DFT results

RbPdAlF6 (Pnma)
functional: DFT (r2SCAN)
rms displacement along one axis at 298 K (Rb): 0.183 Å
rms displacement along one axis at 298 K (Pd): 0.089 Å
rms displacement along one axis at 298 K (Al): 0.086 Å
rms displacement along one axis at 298 K (F): 0.134 Å